## Rb₂Hg₃Pb₂S₈ [No. 2]
PET-MAD-S 1.6 (machine-learned potential) results
cell volume (Z = 1): 449.2 Å³

## LaGeSi [I-4m2]
r²SCAN results
cell volume: 276.2 Å³
number of atoms in the cell: 12
volume per atom: 23.02 Å³

## WPtAg [No. 129]
EAM (force field) results
cell volume (6 atoms): 98.15 Å³

## Ti2NbWCo4Al4 [Cm]
PBEsol results
cell volume: 320.4 Å³
number of atoms in the cell: 24

## LaRhGe [C2/m]
r²SCAN results
cell volume: 267.7 Å³
number of formula units Z: 4
volume per atom: 22.30 Å³

## SrVO₂H [No. 123]
HSE06 results
cell volume: 56.77 Å³
number of atoms in the cell: 5

## Hf₅H₃ [No. 166]
r²SCAN results
cell volume (hexagonal axes): 708.0 Å³
number of formula units Z: 6
volume per atom: 14.75 Å³

## In₂O (indium suboxide) [No. 224]
PBEsol results
cell volume: 126.1 Å³
number of atoms in the cell: 6

## TaRh₂Ni [No. 123]
PET-OMat-S (machine-learned potential) results
cell volume: 56.00 Å³
number of formula units Z: 1

## elpasolite Cs2NaYF6 [Fm-3m]
HSE06 results
cell volume: 755.8 Å³
number of atoms in the cell: 40

## V₄Co₅Bi₅ [No. 82]
PBEsol results
cell volume (28 atoms): 495.1 Å³

## Rb₂RuTa₃O₁₂ [No. 166]
r²SCAN results
cell volume (hexagonal axes, Z = 3): 837.0 Å³